| Compound | Space group | Theory | V_zz at the Si nucleus [×10²¹ V/m²] | EFG asymmetry (Si) | V_zz at the P nucleus [×10²¹ V/m²] | EFG asymmetry (P) |
|---|---|---|---|---|---|---|
| La2SiP | Cmcm | r²SCAN+rVV10 | -4.13 | 0.47 | -0.58 | 0.28 |